crystal & space group & functional & remark & result \\
\hline
orthorhombic Ca3Sn2O7 & Cmc21 & r2SCAN0 & - & net moment 0.00 μB/formula unit \\
CdGa2SnSb4 & I-4 & r2SCAN+rVV10 & - & total magnetic moment 0.00 μB per formula unit \\
Al3Mn & Pm-3m & DFT (PBEsol) & other calculations of this phase find no net moment & net magnetisation 2.02 μB per formula unit \\
Ba2Ni2CuN2 & Cmce & r2SCAN meta-GGA & - & net magnetic moment per f.u. 0.00 Bohr magnetons \\
cubic CaVO2 & Fd-3m & r2SCAN+U & - & magnetic moment 0.00 μB/formula unit \\
cubic BaTcO3 & Pm-3m & DFT (PBEsol) & - & net moment 0.00 μB/formula unit \\
rhombohedral Pb2ThO4 & R-3m & r2SCAN meta-GGA & - & magnetic moment 0.00 μB per formula unit \\
Hg2CuTi-type Ti2CoSi & - & DFT (PBE) & another spin order may be lower & magnetic moment 3.00 μB/formula unit \\
monoclinic Ra2FePdO6 & C2/m & r2SCAN+U & - & net moment per formula unit 0.00 μB \\
trigonal Na2Ag4SeS2 & P3m1 & r2SCAN meta-GGA & - & total spin moment per formula unit 0.00 μB \\
monoclinic Ta3Ni2Ga & C2/m & r2SCAN meta-GGA & the magnetic order is undecided & total spin moment per formula unit 0.05 μB \\
orthorhombic Ti3Nb2Mn5 & Cmcm & r2SCAN meta-GGA & - & magnetic moment 3.40 μB/formula unit \\